Simulation summary

With r²SCAN with spin-orbit coupling, self-consistent, we obtain for GaIrFe [C2/m] a self-consistent anisotropy constant K in r2SCAN of 4.93 MJ/m³ and a self-consistent anisotropy energy per magnetic atom in r2SCAN of 1.232 meV.
Calculations on Pt$_8$Pd$_9$Fe$_9$ [P4/m] with r²SCAN with spin-orbit coupling, self-consistent yield a self-consistent anisotropy constant K in r2SCAN of 4.07 MJ/m³ and a self-consistent anisotropy energy per magnetic atom in r2SCAN of 1.047 meV.